DFT results

NaAu5Zn (I-4m2) by r²SCAN → reflectance R at λ = 589 nm 66.71 %, refractive index n (λ = 589 nm) 2.404, extinction coefficient at 589 nm 4.159, refractive index n (λ = 193 nm) 1.011, extinction coefficient at 193 nm 1.452